[r²SCAN] ScMnCu4Al2 in P4/mmm, #123: real part of the dielectric function at 633 nm = -6.5, absorptive part ε2 of the complex permittivity for 633 nm light = 13
[r²SCAN] TiNiRhSn in F-43m, #216: real part of the dielectric function at 633 nm = 12, absorptive part ε2 of the complex permittivity for 633 nm light = 20
[r²SCAN] MgZr5In4 in P4/mmm, #123: real part of the dielectric function at 633 nm = 2.9, absorptive part ε2 of the complex permittivity for 633 nm light = 16
[r²SCAN] HfTiPd14 in P4/mmm, #123: real part of the dielectric function at 633 nm = -5.4, absorptive part ε2 of the complex permittivity for 633 nm light = 27
[r²SCAN] Y6P5Br in C2/m, #12: real part of the dielectric function at 633 nm = 7.8, absorptive part ε2 of the complex permittivity for 633 nm light = 1.8
[r²SCAN] Sr2Ag3InGe4 in P-4m2, #115: real part of the dielectric function at 633 nm = 4.1, absorptive part ε2 of the complex permittivity for 633 nm light = 15
[r²SCAN] ScRh2B3 in Cmcm, #63: real part of the dielectric function at 633 nm = 8.1, absorptive part ε2 of the complex permittivity for 633 nm light = 22
[r²SCAN] MgZr3Ti in C2/m, #12: real part of the dielectric function at 633 nm = -3.5, absorptive part ε2 of the complex permittivity for 633 nm light = 25